We ran r2SCAN with spin–orbit coupling on B₂O₆Tl₃Y (P-3m1) and found that its valence-band spin splitting Δv is 0.00 meV, its valence-band spin-splitting coefficient α is 0.00 eV Å, its conduction band spin-splitting energy is 0.00 meV and its spin-splitting coefficient αCB is 0.00 eV Å.